Within r²SCAN, Sc6Ge2AsTe3 [C2/m] is found to have a hyperbolic window width of 0.00 eV and a mean interband ε″ (800–2500 nm) of 7.4. Within r²SCAN, La5Pd2Ga [I4/mcm] is found to have a hyperbolic window width of 0.00 eV and a mean interband ε″ (800–2500 nm) of 56.